ScIn2Se4 (R-3m), sheet, 2 layers
functional: rev-vdW-DF2
cleaving energy: 0.3 J/m^2

RuAl(110) on BaO(110) (rock salt structure)
functional: r2SCAN+rVV10
remark: this method failed a lab check: a work of adhesion's change between two substrates
separation work: 1.39 J/m^2
work of adhesion (capped at twice the metal surface energy): 1.39 J/m^2
Young's contact angle: 119 deg